aluminum oxide chloride, 2D form / DFT-PBEsol / electron affinity (EA) 1.92 eV
(010)-oriented Mg3Se2Te surface (Cc, #9), 13.0 Å slab / hybrid DFT (HSE06) / surface electron affinity (EA) 3.23 eV
(101)-oriented BaPr2MnS5 surface (I4/mcm, #140), terminated by half a plane of S, with S and Pr beneath, from the bulk band edges / DFT (r2SCAN) (remark: 4f levels left out) / surface electron affinity (EA) 4.07 eV
(010)-oriented Cu2CdGeSe2S2 surface (Fmm2, #42), terminated by half a plane of Cu, with Se beneath, from the bulk band edges / hybrid DFT (HSE06) / surface electron affinity (EA) 4.69 eV